First-principles data

[r2SCAN+rVV10] MnPt3O8 (R-3m), at 600 K: median vg (heat carriers, highest-κ direction) = 2.9 km/s, median heat-carrier lifetime in the most thermally conductive direction = 17 ps